Simulation summary

| crystal | symmetry | system | method | remark | result |
|---|---|---|---|---|---|
| CsKMn2Br6 | C2/c | - | r²SCAN+U+rVV10 | - | electric field gradient Vzz at Cs 4.19 ×10²¹ V/m²; Cs quadrupolar asymmetry parameter ηQ 0.08; magnitude of e²qQ/h at the Cs site 0.347 MHz; highest nuclear quadrupole resonance frequency of cesium 0.074 MHz; electric field gradient Vzz at K -0.78 ×10²¹ V/m²; K quadrupolar asymmetry parameter ηQ 0.49 |
| AgGaSe2 | Pmn21 | - | MS1 | - | N(E) within ~0.4 eV of EF 0.062 states/eV per atom |
| Mn2CoGaC | P4/mmm | - | r2SCAN | - | Mn 3d PDOS at EF (states/eV/Mn atom) 0.42; Co 3d PDOS at EF (states/eV/Co atom) 0.78; Ga 4s PDOS at EF (states/eV/Ga atom) 0.058; Ga 4p PDOS at EF (states/eV/Ga atom) 0.16; C 2p PDOS at EF (states/eV/C atom) 0.24 |
| lucabindiite (KAs4O6Cl) | - | - | r²SCAN+rVV10 | - | ab-plane effective electron mass 1.0 mₑ; effective electron mass in the c direction 1.9 mₑ |
| BaGa | R-3m | uniaxially strained by -3% along [11-20] | PET-OMat-S (machine-learned potential) | - | lowest zone-center optical phonon frequency (negative if imaginary) 38.07 cm-1 |
| BaAl2HfO6 | P4/mmm | - | r²SCAN0 | - | calculated smallest direct gap 5.032 eV |
| Zr6IrAl2 | P-62m | - | r2SCAN | - | zirconium 4d occupation number per atom 3.0; occupied Zr 4d band centre relative to EF -1.56 eV; iridium 5d occupation number per atom 7.9; occupied Ir 5d band centre relative to EF -3.42 eV; aluminum 3p occupation number per atom 2.4; occupied Al 3p band centre relative to EF -1.91 eV |
| Zr2TiPt4Si4 | Immm | +2.4% [010] uniaxial strain, lateral dimensions fixed | HSE06 | - | N(E) within ~0.4 eV of EF 0.199 states/eV per atom |
| β-Al1.25Ga0.75O3/β-AlGaO3 interface (substrate: β-Al1.5Ga0.5O3(−201)) | - | - | a dielectric-dependent hybrid with spin–orbit coupling | this method failed a lab check: barrier for holes | Ev(β-Al1.25Ga0.75O3) - Ev(β-AlGaO3) -0.0709 eV |
| Sc3CuAl2 | P4/mmm | - | SevenNet-l3i5 (machine-learned potential) | - | bulk modulus K 84 GPa |
| ZrNb2C3 | C2/m | - | r²SCAN with the coupling to phonons | - | electronic heat capacity coefficient γel (r2SCAN functional) 7.39 mJ/(mol K²) |
| Ti4NiPt | P4/nmm | 2 + 2 superlattice | PBEsol | - | average volume per atom 14.9 Å^3/atom |
| ScHfV2O6 | P1 | - | r²SCAN+U | - | magnitude of e²qQ/h at the Hf site 697 MHz; highest nuclear quadrupole resonance frequency of hafnium 148 MHz |
| V10CuAg | C2/m | - | HSE06 | - | bulk modulus K 185 GPa |
| Rb2Pt | Fm-3m | - | PBEsol | - | lowest zone-center optical phonon frequency (negative if imaginary) 68.65 cm-1; one-third of the trace of the high-frequency dielectric tensor 4.915; mean phonon thermal conductivity κph at a temperature of 300 K 1.349 W m-1 K-1; mean phonon thermal conductivity κph at 300 K, excluding phonon-isotope scattering 1.353 W m-1 K-1; isotropically averaged refractive index n(λ → ∞) 2.217; Δn (ne − no) 0.000 |
| Li2BaSiS4 | I-42m | at 600 K | r2SCAN | - | 50% thermal conductivity accumulation frequency at 100 nm grain size 58 cm-1; 90% thermal conductivity accumulation frequency at 100 nm grain size 186 cm-1 |